## NaLiBe2P2 (P-3m1)
PBEsol results
unit-cell volume (6 atoms): 90.80 Å³

## Cu6AuGa (P-6m2)
r²SCAN results
unit-cell volume (8 atoms): 101.1 Å³
volume per atom: 12.64 Å³

## CsRb3AuICl2 (Pm)
vdW-DF-cx results
unit-cell volume: 334.5 Å³
number of formula units Z: 1

## C4H6As10 (P21/c)
r2SCAN+D3(BJ) results
unit-cell volume: 698.3 Å³
number of atoms in the cell: 40

## BaRh2SnGe (P4/nmm)
r²SCAN results
unit-cell volume: 213.8 Å³
number of formula units Z: 2

## K2Li12S7 (P-6)
r²SCAN results
unit-cell volume: 341.0 Å³
number of formula units Z: 1
volume per atom: 16.24 Å³

## SbGa2P2As (Imm2)
PBEsol results
unit-cell volume: 290.2 Å³
number of formula units Z: 2

## MnNiO2 (P2/m)
PET-OMat-S (machine-learned potential) results
unit-cell volume (4 atoms): 41.87 Å³